Simulation summary

* zircon-type hafnium silicate, $\mathrm{P_{Si}}$-$\mathrm{N_{O}}$: r²SCAN transition level above valence band (+2/+1) -0.09 eV, transition level above valence band (+1/0) 0.93 eV, transition level above valence band (0/-2) 5.33 eV